Simulation summary

monoclinic RbLiV2O6 [C2/c] by r²SCAN shifted to the HSE06 gap -> n(0) 1.85, electronic contribution to the dielectric constant 3.42, index of refraction at 589 nm 1.90, long-wavelength Δn 0.116, birefringence (λ = 589 nm) 0.121, constringence 23
tetragonal Cs2CaMgP2 [P-4m2] by r²SCAN+rVV10 shifted to the HSE06 gap -> n(0) 2.42, electronic contribution to the dielectric constant 5.84, index of refraction at 589 nm 2.67, long-wavelength Δn 0.010, birefringence (λ = 589 nm) 0.028, direct absorption edge (α = 1 μm⁻¹) 2.52 eV
LaCuFeO4(O2) [P1] by r²SCAN+U shifted to the HSE06 gap -> n(0) 2.23, electronic contribution to the dielectric constant 4.96, index of refraction at 589 nm 2.55, long-wavelength Δn 0.323, birefringence (λ = 589 nm) 0.560, direct absorption edge (α = 1 μm⁻¹) 2.35 eV
triclinic C30H26F8N4O2 [P-1] by r²SCAN+rVV10 shifted to the HSE06 gap -> n(0) 1.77, electronic contribution to the dielectric constant 3.14, index of refraction at 589 nm 1.83, long-wavelength Δn 0.396, birefringence (λ = 589 nm) 0.471, constringence 17
monoclinic MgZn2TeO6 [C2/c] by r²SCAN shifted to the HSE06 gap -> n(0) 1.81, electronic contribution to the dielectric constant 3.27, index of refraction at 589 nm 1.84, long-wavelength Δn 0.052, birefringence (λ = 589 nm) 0.056, constringence 32
monoclinic Li2Mn3TeO8 [C2/c] by r²SCAN+U shifted to the HSE06 gap -> n(0) 1.97, electronic contribution to the dielectric constant 3.89, index of refraction at 589 nm 2.17, long-wavelength Δn 0.050, birefringence (λ = 589 nm) 0.221, direct absorption edge (α = 1 μm⁻¹) 2.12 eV
tetragonal LaCrO4 [I4_1/amd] by r²SCAN+U shifted to the HSE06 gap -> n(0) 2.02, electronic contribution to the dielectric constant 4.09, index of refraction at 589 nm 2.10, long-wavelength Δn 0.142, birefringence (λ = 589 nm) 0.129, direct absorption edge (α = 1 μm⁻¹) 2.36 eV
rhombohedral Na3MnV3S8 [R-3m] by r²SCAN shifted to the HSE06 gap -> n(0) 3.24, electronic contribution to the dielectric constant 10.5, index of refraction at 589 nm 2.20, long-wavelength Δn 0.858, birefringence (λ = 589 nm) 0.221, direct absorption edge (α = 1 μm⁻¹) 0.90 eV
orthorhombic Mn2VO4(OH) [Pnma] by r²SCAN+U shifted to the HSE06 gap -> n(0) 2.08, electronic contribution to the dielectric constant 4.33, index of refraction at 589 nm 2.19, long-wavelength Δn 0.050, birefringence (λ = 589 nm) 0.056, constringence 10
orthorhombic Ba2CdBiSb [Cmc2_1] by r²SCAN shifted to the HSE06 gap + SOC -> n(0) 3.47, electronic contribution to the dielectric constant 12.0, index of refraction at 589 nm 4.20, long-wavelength Δn 0.075, birefringence (λ = 589 nm) 0.221, direct absorption edge (α = 1 μm⁻¹) 0.69 eV
triclinic K3NpMo2O10 [P-1] by r²SCAN shifted to the HSE06 gap -> n(0) 1.77, electronic contribution to the dielectric constant 3.15, index of refraction at 589 nm 1.80, long-wavelength Δn 0.074, birefringence (λ = 589 nm) 0.073, constringence 39
tetragonal K4SiS4 [P4_2/nmc] by r²SCAN+rVV10 shifted to the HSE06 gap -> n(0) 1.86, electronic contribution to the dielectric constant 3.46, index of refraction at 589 nm 1.91, long-wavelength Δn 0.006, birefringence (λ = 589 nm) 0.007, constringence 24